First-principles data

Crystal & Symmetry & Theory & Result \\
\hline
orthorhombic Mg2Pd3Sn & Cmmm & r²SCAN & Fermi-level DOS projected onto Pd 4d orbitals (per eV per Pd atom) 0.21; Fermi-level DOS projected onto Sn 5s orbitals (per eV per Sn atom) 0.10; Fermi-level DOS projected onto Sn 5p orbitals (per eV per Sn atom) 0.49 \\
orthorhombic Ba2Al3Ge & Pmm2 & r²SCAN & Fermi-level DOS projected onto Ba 5d orbitals (per eV per Ba atom) 0.73; Fermi-level DOS projected onto Al 3p orbitals (per eV per Al atom) 0.39; Fermi-level DOS projected onto Ge 4s orbitals (per eV per Ge atom) 0.014; Fermi-level DOS projected onto Ge 4p orbitals (per eV per Ge atom) 0.17 \\